## TaCl3 (C2/m)
optB88-vdW results
cell volume V (Z = 4): 372.0 Å³

## titanium monoxide (P6̄m2)
MACE-MPA-0 (machine-learned potential) results
cell volume: 19.27 Å³
number of atoms in the cell: 2
volume per atom: 9.635 Å³

## MoWS₃ (Pm)
SevenNet-l3i5 (machine-learned potential) results
conventional cell volume: 166.7 Å³
number of formula units Z: 2
volume per atom: 16.67 Å³

## ordered Sn₀.₅Si₀.₅O₂ (C2)
SevenNet-l3i5 (machine-learned potential) results
volume of the unit cell (24 atoms): 462.0 Å³

## La₂Al₁₇ (R3̄m)
DFT-r2SCAN results
conventional cell volume (hexagonal axes, Z = 3): 1047 Å³

## MnNiSi (P63/mmc)
DFT-r2SCAN results
remark: doubtful
volume of the unit cell (6 atoms): 71.98 Å³

## FeB-type TiSi (Pnma)
DFT-PBEsol results
unit-cell volume (8 atoms): 116.0 Å³

## Cs₂K₂ZnBiSb (R3m)
DFT-HSE06 results
unit cell volume (hexagonal axes, Z = 3): 1040 Å³

## Hg4TeS3 (Pmn21)
r2SCANh results
volume of the unit cell (16 atoms): 446.6 Å³

## C₉H₁₁Cd₂NO₁₃ (P1̄)
r2SCAN+rVV10 results
unit-cell volume: 676.8 Å³
number of atoms in the cell: 72

## W3Nb5 (Cmm2)
PET-OMat-S (machine-learned potential) results
volume of the conventional unit cell: 278.6 Å³
number of atoms in the cell: 16

## tetragonal lithium indium oxide
DFT-r2SCAN results
cell volume V (16 atoms): 174.4 Å³